Simulation summary

Formula  Space group  Functional  Result
trigonal Ag2 Ba1 Mn1 O8 V2  P$\bar{3}$  r2SCAN+U  calculated hydrostatic deformation potential of the lowest direct gap (dE/d ln V) 4.16 eV; fractional change in magnetic moment per fractional change in volume -0.05; bulk modulus B 86.0 GPa
monoclinic Ba1 S8 Si2 Y2  Cc  r2SCAN  calculated hydrostatic deformation potential of the lowest direct gap (dE/d ln V) -0.10 eV; bulk modulus B 43.7 GPa